- Na2Mn2Si2O7 (C2): r2SCAN calculated density 3.11 g cm⁻³, energy above the convex hull of competing phases 8 meV/atom, energy of cohesion 5.38 eV atom⁻¹
- rhombohedral GeBr2 (germanium(II) bromide) (R-3m, No. 166): r2SCAN+D4 calculated density 4.32 g cm⁻³, energy above the convex hull of competing phases 28 meV/atom
- cubic IrTaSi (F-43m, No. 216): PBE calculated density 12.66 g cm⁻³, energy of cohesion 7.40 eV atom⁻¹
- Ni2TlP2 (I4/mmm): r2SCAN+rVV10 calculated density 7.16 g cm⁻³, energy above the convex hull of competing phases 133 meV/atom, energy of cohesion 4.12 eV atom⁻¹, total density of states (TDOS) at EF 0.44 per eV per atom
- monoclinic Ta3Ti2N6 (C2/m, No. 12): r2SCAN calculated density 10.18 g cm⁻³, energy of cohesion 7.11 eV atom⁻¹, total density of states (TDOS) at EF 0.27 per eV per atom
- monoclinic AgCs2GeCl5 (Cm, No. 8): r2SCAN calculated density 3.61 g cm⁻³, energy above the convex hull of competing phases 21 meV/atom, energy of cohesion 3.11 eV atom⁻¹
- CaCoF4 (P2/c): PBE+U calculated density 3.69 g cm⁻³
- hexagonal CuCaSb (P63/mmc, No. 194): r2SCAN calculated density 5.34 g cm⁻³, energy above the convex hull of competing phases -59 meV/atom, energy of cohesion 3.63 eV atom⁻¹
- AgTe2 (P21/c): r2SCAN+rVV10 calculated density 7.28 g cm⁻³, energy above the convex hull of competing phases 34 meV/atom, energy of cohesion 2.73 eV atom⁻¹, total density of states (TDOS) at EF 0.37 per eV per atom
- rhombohedral LaTlO2 (R-3m, No. 166): r2SCAN calculated density 8.08 g cm⁻³, energy of cohesion 5.36 eV atom⁻¹
- hexagonal Gd2CBr (P63/mmc, No. 194): r2SCAN+rVV10 calculated density 7.96 g cm⁻³, energy above the convex hull of competing phases -59 meV/atom, energy of cohesion 5.59 eV atom⁻¹, total density of states (TDOS) at EF 0.25 per eV per atom
- tetragonal KAlF4 (potassium aluminum tetrafluoride) (P4/mbm, No. 127): r2SCAN calculated density 3.03 g cm⁻³, energy above the convex hull of competing phases -11 meV/atom, energy of cohesion 4.97 eV atom⁻¹